First-principles data

Task: estimate the DFT-r2SCAN result for TaNb (Fd-3m).
Answer: reflection dip wavelength λ_dip 590 nm and R at the reflectance dip 43 %

Q: What does DFT-r2SCAN give for Sc2MgPd4Ga (P4/mmm)?
A: The reflection dip wavelength λ_dip is 460 nm and the R at the reflectance dip is 34 %.

Q: What does DFT-r2SCAN give for Bi3Ni18AsS16 (I4/mmm)?
A: The reflection dip wavelength λ_dip is 700 nm and the R at the reflectance dip is 53 %.

Task: estimate the r²SCAN+rVV10 result for La6SnAs2Se3 (C2/m).
Answer: reflection dip wavelength λ_dip 610 nm and R at the reflectance dip 24 %

Task: estimate the DFT-r2SCAN result for MgNi2Zn (I4/mmm).
Answer: reflection dip wavelength λ_dip 420 nm and R at the reflectance dip 35 %

Task: estimate the DFT-r2SCAN result for HfTi4Cu (P4/mmm).
Answer: reflection dip wavelength λ_dip 410 nm and R at the reflectance dip 46 %

Q: What does DFT-r2SCAN give for Y4RhGa12 (Im-3m)?
A: The reflection dip wavelength λ_dip is 540 nm and the R at the reflectance dip is 56 %.

Q: What does DFT-r2SCAN give for CaPt4Ga2 (P42/mnm)?
A: The reflection dip wavelength λ_dip is 620 nm and the R at the reflectance dip is 52 %.

Task: estimate the r²SCAN+rVV10 result for La4Zn3Sb8 (I-42m).
Answer: reflection dip wavelength λ_dip 630 nm and R at the reflectance dip 41 %

Q: What does DFT-r2SCAN give for YMgZn10 (Pmmm)?
A: The reflection dip wavelength λ_dip is 700 nm and the R at the reflectance dip is 61 %.

Task: estimate the DFT-r2SCAN result for Sc2NiPtC (P4/mmm).
Answer: reflection dip wavelength λ_dip 610 nm and R at the reflectance dip 48 %

Q: What does DFT-r2SCAN give for Sc5NiRu4 (P4/mmm)?
A: The reflection dip wavelength λ_dip is 610 nm and the R at the reflectance dip is 37 %.

Task: estimate the DFT-r2SCAN result for Sr2ZnGe2Si (P63/mmc).
Answer: reflection dip wavelength λ_dip 480 nm and R at the reflectance dip 45 %

Task: estimate the DFT-r2SCAN result for La2Pd3AuSn4 (P-4m2).
Answer: reflection dip wavelength λ_dip 450 nm and R at the reflectance dip 37 %

Q: What does DFT-r2SCAN give for Ba2PtSn3 (Fmmm)?
A: The reflection dip wavelength λ_dip is 450 nm and the R at the reflectance dip is 37 %.

Q: What does DFT-r2SCAN give for TiPdZn6 (P4/mmm)?
A: The reflection dip wavelength λ_dip is 630 nm and the R at the reflectance dip is 54 %.

Q: What does DFT-r2SCAN give for CuAg2Zn (P4mm)?
A: The reflection dip wavelength λ_dip is 400 nm and the R at the reflectance dip is 33 %.

Q: What does DFT-r2SCAN give for Ti3WMn2 (P4/mmm)?
A: The reflection dip wavelength λ_dip is 460 nm and the R at the reflectance dip is 45 %.

Task: estimate the DFT-r2SCAN result for Au2SnSb (P4/mmm).
Answer: reflection dip wavelength λ_dip 630 nm and R at the reflectance dip 77 %

Q: What does DFT-r2SCAN give for BaLaCu2Ge2 (P-3m1)?
A: The reflection dip wavelength λ_dip is 520 nm and the R at the reflectance dip is 26 %.

Q: What does DFT-r2SCAN give for La2Ag (I4/mcm)?
A: The reflection dip wavelength λ_dip is 600 nm and the R at the reflectance dip is 68 %.

Q: What does DFT-r2SCAN give for Sc4Ir2PtZn (R-3m)?
A: The reflection dip wavelength λ_dip is 420 nm and the R at the reflectance dip is 29 %.

Task: estimate the DFT-r2SCAN result for NiP3 (Im-3).
Answer: reflection dip wavelength λ_dip 740 nm and R at the reflectance dip 40 %

Q: What does DFT-r2SCAN give for TiZn6Al (Cmmm)?
A: The reflection dip wavelength λ_dip is 460 nm and the R at the reflectance dip is 60 %.

Q: What does DFT-r2SCAN give for Mg2Ni2AgZn5 (P4/mbm)?
A: The reflection dip wavelength λ_dip is 520 nm and the R at the reflectance dip is 58 %.

Q: What does DFT-r2SCAN give for Sc2Rh4Ir2B (I4/mmm)?
A: The reflection dip wavelength λ_dip is 600 nm and the R at the reflectance dip is 44 %.

Q: What does DFT-r2SCAN give for BaCaAu2In2 (P-3m1)?
A: The reflection dip wavelength λ_dip is 650 nm and the R at the reflectance dip is 56 %.

Task: estimate the DFT-r2SCAN result for Ti4CuZnC2 (P-6m2).
Answer: reflection dip wavelength λ_dip 610 nm and R at the reflectance dip 39 %

Q: What does DFT-r2SCAN give for CrPt6Ga (P4/mmm)?
A: The reflection dip wavelength λ_dip is 500 nm and the R at the reflectance dip is 57 %.

Q: What does DFT-r2SCAN give for La3Ir2Pd2Sn4 (Immm)?
A: The reflection dip wavelength λ_dip is 390 nm and the R at the reflectance dip is 41 %.

Q: What does DFT-r2SCAN give for TiNbGe (I4/mmm)?
A: The reflection dip wavelength λ_dip is 440 nm and the R at the reflectance dip is 43 %.

Q: What does DFT-r2SCAN give for VNiRuGe (I-4m2)?
A: The reflection dip wavelength λ_dip is 690 nm and the R at the reflectance dip is 54 %.